First-principles data

| Crystal | Space group | Functional | Result |
|---|---|---|---|
| VNiO4 | C2/c | r²SCAN+U | unit cell volume (Z = 4) 268.1 Å³ |
| Ag2CdGeSSe3 | Aem2 | PET-OMAD-S (machine-learned potential) | unit-cell volume (Z = 4) 792.5 Å³; volume per atom 24.77 Å³ |
| Mo2W2SeTe7 | Pm | rVV10 | volume of the unit cell 315.1 Å³; number of atoms in the cell 12 |
| Mg2Zn5O7 | R3m | r2SCAN | cell volume (hexagonal axes) 497.8 Å³; number of atoms in the cell 42 |
| Cd2RbBO3Cl2 | R32 | r²SCAN+D3(BJ) | cell volume (hexagonal axes) 674.8 Å³; number of formula units Z 3; volume per atom 24.99 Å³ |
| In4GeSb2Te | I-42m | PBEsol | unit-cell volume 535.4 Å³; number of atoms in the cell 16 |
| IrFeO4 | I4_1md | r²SCAN+U | volume of the unit cell (Z = 4) 253.7 Å³ |
| Ta4VW | P4mm | r2SCAN | cell volume V (Z = 1) 101.4 Å³ |
| ZrNBr | Pmmn | r²SCAN+rVV10 | cell volume 128.9 Å³; number of atoms in the cell 6; volume per atom 21.49 Å³ |
| K3Sb3O8 | P-3m1 | r2SCAN | cell volume (Z = 1) 241.4 Å³; volume per atom 17.24 Å³ |
| Rh3P3I5Cl | P31m | r²SCAN+D3(BJ) | unit-cell volume 298.1 Å³; number of atoms in the cell 12 |
| Ge2H6O2S | Cmcm | HSE06+D3 | unit-cell volume 634.8 Å³; number of formula units Z 4; volume per atom 14.43 Å³ |
| CoSn4 | Ccce | SevenNet-l3i5 (machine-learned potential) | volume of the unit cell (20 atoms) 454.5 Å³ |
| AlNi6Zr | P4/mmm | EAM (force field) | volume of the unit cell (Z = 1) 99.86 Å³ |
| Ag2Pt3Pd3 | C2/m | r2SCAN | cell volume V 247.9 Å³; number of formula units Z 2 |
| KCuSe | P63/mmc | r²SCANh | unit cell volume (Z = 2) 144.4 Å³ |
| Hg5Pb3S7Se | P3m1 | LDA | unit cell volume 443.4 Å³; number of atoms in the cell 16 |
| Ti2Te3 | Cm | PBEsol | cell volume V 2860 Å³; number of atoms in the cell 120 |
| MgPdGa | P-62m | PET-OMAD-S (machine-learned potential) | unit-cell volume (Z = 3) 144.1 Å³ |
| ZnSc2S4 | Fd-3m | r²SCAN+rVV10 | unit-cell volume (Z = 8) 1143 Å³ |
| HgCdSTe | R3m | PBEsol | unit-cell volume (hexagonal axes, 24 atoms) 706.5 Å³; volume per atom 29.44 Å³ |
| Li7O2I3 | I4/mmm | WC | volume of the unit cell 393.1 Å³; number of atoms in the cell 24 |
| CoCrP | Pnma | PBEsol | unit cell volume 128.9 Å³; number of formula units Z 4 |
| Fe3CoO6 | Pc | r²SCAN+U | unit cell volume 195.4 Å³; number of atoms in the cell 20 |
| La2CH2 | I-4m2 | PBEsol | unit-cell volume (Z = 2) 251.6 Å³ |
| InAsO4 | Cmmm | LDA | unit cell volume 131.6 Å³; number of atoms in the cell 12 |
| KTi20O8N16 | P-3m1 | r2SCAN | volume of the unit cell (45 atoms) 503.5 Å³; volume per atom 11.19 Å³ |
| PdFrO2 | Cmcm | PBEsol | unit-cell volume 393.0 Å³; number of formula units Z 4 |
| RbAuSeS | Pmc21 | WC | cell volume (8 atoms) 214.0 Å³; volume per atom 26.75 Å³ |
| AlMoTi | F-43m | WC | cell volume V (Z = 4) 221.4 Å³ |
| W2Zr | P6_3/mmc | r²SCAN+SOC | volume of the unit cell 222.4 Å³; number of formula units Z 4 |
| TaN2 | C2/m | r2SCAN | volume of the conventional unit cell (Z = 8) 277.7 Å³; volume per atom 11.57 Å³ |